Simulation summary

Crystal	Symmetry	System	Method	Remark	Result
CdSiSb2	I-42d	-	r2SCAN+rVV10	-	highest principal lattice thermal conductivity (LTC) at 300 K from an r2SCAN phonon BTE calculation 6.07 W m⁻¹ K⁻¹
AsIn	-	-	r2SCAN+rVV10	-	highest principal lattice thermal conductivity (LTC) at 300 K from an r2SCAN phonon BTE calculation 26.96 W m⁻¹ K⁻¹
MgO6Os2	P4_2/mnm	temperature: 300, grain: 50	r²SCAN	without scattering by spins	highest principal lattice thermal conductivity (LTC) at 300 K from an r2SCAN phonon BTE calculation 24.57 W m⁻¹ K⁻¹; Tr(κ_L)/3 of the isotopically pure material at 300 K (BTE, r2SCAN functional) 23.96 W m⁻¹ K⁻¹; κ_lat along the a axis at 300 K from the phonon Boltzmann equation in r2SCAN 23.17 W m⁻¹ K⁻¹; κ_ph(300 K) parallel to b from the Peierls–Boltzmann equation at the r²SCAN level 23.17 W m⁻¹ K⁻¹; κ_ph ∥ c (300 K, BTE, r2SCAN) 24.57 W m⁻¹ K⁻¹
CaGeSr	Pnma	temperature: 300	r²SCAN	-	highest principal lattice thermal conductivity (LTC) at 300 K from an r2SCAN phonon BTE calculation 1.90 W m⁻¹ K⁻¹; Tr(κ_L)/3 of the isotopically pure material at 300 K (BTE, r2SCAN functional) 1.86 W m⁻¹ K⁻¹; four-phonon contribution to the total scattering rate of heat-carrying phonons at 300 K (BTE, r2SCAN) 10.0 %; phonon mean-free-path at a normalised accumulated thermal conductivity of 0.5 at 300 K (Peierls–Boltzmann equation, r²SCAN) 17.8 nm; κ_lat along the a axis at 300 K from the phonon Boltzmann equation in r2SCAN 1.71 W m⁻¹ K⁻¹; κ_ph(300 K) parallel to b from the Peierls–Boltzmann equation at the r²SCAN level 1.90 W m⁻¹ K⁻¹
LaRhS3	Pnma	-	r2SCAN+rVV10	-	highest principal lattice thermal conductivity (LTC) at 300 K from an r2SCAN phonon BTE calculation 12.42 W m⁻¹ K⁻¹
Ba2Hf3O8	C2/m	-	r²SCAN	-	highest principal lattice thermal conductivity (LTC) at 300 K from an r2SCAN phonon BTE calculation 6.98 W m⁻¹ K⁻¹
O6Pb2SbY	C2/c	-	r²SCAN	-	highest principal lattice thermal conductivity (LTC) at 300 K from an r2SCAN phonon BTE calculation 1.58 W m⁻¹ K⁻¹
Al2SbSe4	P4/nnc	-	r2SCAN+rVV10	-	highest principal lattice thermal conductivity (LTC) at 300 K from an r2SCAN phonon BTE calculation 4.33 W m⁻¹ K⁻¹
CdGe2P4Zn	I-4	-	r²SCAN	-	highest principal lattice thermal conductivity (LTC) at 300 K from an r2SCAN phonon BTE calculation 19.38 W m⁻¹ K⁻¹
BeGeN2	P-42c	temperature: 300	r²SCAN	-	highest principal lattice thermal conductivity (LTC) at 300 K from an r2SCAN phonon BTE calculation 77.81 W m⁻¹ K⁻¹; Tr(κ_L)/3 of the isotopically pure material at 300 K (BTE, r2SCAN functional) 89.08 W m⁻¹ K⁻¹; four-phonon contribution to the total scattering rate of heat-carrying phonons at 300 K (BTE, r2SCAN) 1.1 %; phonon mean-free-path at a normalised accumulated thermal conductivity of 0.5 at 300 K (Peierls–Boltzmann equation, r²SCAN) 233.7 nm; κ_lat along the a axis at 300 K from the phonon Boltzmann equation in r2SCAN 67.98 W m⁻¹ K⁻¹; κ_ph(300 K) parallel to b from the Peierls–Boltzmann equation at the r²SCAN level 67.98 W m⁻¹ K⁻¹
Ge2HgMgP4	I-4	-	r2SCAN+rVV10	-	highest principal lattice thermal conductivity (LTC) at 300 K from an r2SCAN phonon BTE calculation 6.15 W m⁻¹ K⁻¹
NaSb	P2_1/c	-	r²SCAN	-	highest principal lattice thermal conductivity (LTC) at 300 K from an r2SCAN phonon BTE calculation 1.05 W m⁻¹ K⁻¹
ruarsite (RuAsS)	P21/c	temperature: 300	r2SCAN+rVV10	-	highest principal lattice thermal conductivity (LTC) at 300 K from an r2SCAN phonon BTE calculation 38.52 W m⁻¹ K⁻¹; Tr(κ_L)/3 of the isotopically pure material at 300 K (BTE, r2SCAN functional) 36.86 W m⁻¹ K⁻¹; four-phonon contribution to the total scattering rate of heat-carrying phonons at 300 K (BTE, r2SCAN) 1.6 %; phonon mean-free-path at a normalised accumulated thermal conductivity of 0.5 at 300 K (Peierls–Boltzmann equation, r²SCAN) 125.8 nm; κ_lat along the a axis at 300 K from the phonon Boltzmann equation in r2SCAN 35.22 W m⁻¹ K⁻¹; κ_ph(300 K) parallel to b from the Peierls–Boltzmann equation at the r²SCAN level 32.14 W m⁻¹ K⁻¹
Li2O5Si2	Imm2	temperature: 300	r²SCAN	-	highest principal lattice thermal conductivity (LTC) at 300 K from an r2SCAN phonon BTE calculation 80.63 W m⁻¹ K⁻¹; Tr(κ_L)/3 of the isotopically pure material at 300 K (BTE, r2SCAN functional) 35.43 W m⁻¹ K⁻¹; four-phonon contribution to the total scattering rate of heat-carrying phonons at 300 K (BTE, r2SCAN) 6.1 %; phonon mean-free-path at a normalised accumulated thermal conductivity of 0.5 at 300 K (Peierls–Boltzmann equation, r²SCAN) 50.4 nm; κ_lat along the a axis at 300 K from the phonon Boltzmann equation in r2SCAN 80.63 W m⁻¹ K⁻¹; κ_ph(300 K) parallel to b from the Peierls–Boltzmann equation at the r²SCAN level 13.66 W m⁻¹ K⁻¹
CsSe3Sn	P-1	-	r2SCAN+rVV10	-	highest principal lattice thermal conductivity (LTC) at 300 K from an r2SCAN phonon BTE calculation 1.16 W m⁻¹ K⁻¹
CdCu2S4Si	I-42m	temperature: 300	r²SCAN	-	highest principal lattice thermal conductivity (LTC) at 300 K from an r2SCAN phonon BTE calculation 4.46 W m⁻¹ K⁻¹; Tr(κ_L)/3 of the isotopically pure material at 300 K (BTE, r2SCAN functional) 4.14 W m⁻¹ K⁻¹; four-phonon contribution to the total scattering rate of heat-carrying phonons at 300 K (BTE, r2SCAN) 18.5 %; phonon mean-free-path at a normalised accumulated thermal conductivity of 0.5 at 300 K (Peierls–Boltzmann equation, r²SCAN) 118.2 nm; κ_lat along the a axis at 300 K from the phonon Boltzmann equation in r2SCAN 4.46 W m⁻¹ K⁻¹; κ_ph(300 K) parallel to b from the Peierls–Boltzmann equation at the r²SCAN level 4.46 W m⁻¹ K⁻¹
CaCu2O4	I4_1/a	-	r²SCAN	-	highest principal lattice thermal conductivity (LTC) at 300 K from an r2SCAN phonon BTE calculation 20.01 W m⁻¹ K⁻¹
HfLu2S5	C2/m	temperature: 300	r2SCAN+rVV10	-	highest principal lattice thermal conductivity (LTC) at 300 K from an r2SCAN phonon BTE calculation 9.01 W m⁻¹ K⁻¹; Tr(κ_L)/3 of the isotopically pure material at 300 K (BTE, r2SCAN functional) 5.98 W m⁻¹ K⁻¹; four-phonon contribution to the total scattering rate of heat-carrying phonons at 300 K (BTE, r2SCAN) 8.0 %; phonon mean-free-path at a normalised accumulated thermal conductivity of 0.5 at 300 K (Peierls–Boltzmann equation, r²SCAN) 71.2 nm; κ_lat along the a axis at 300 K from the phonon Boltzmann equation in r2SCAN 2.68 W m⁻¹ K⁻¹; κ_ph(300 K) parallel to b from the Peierls–Boltzmann equation at the r²SCAN level 9.01 W m⁻¹ K⁻¹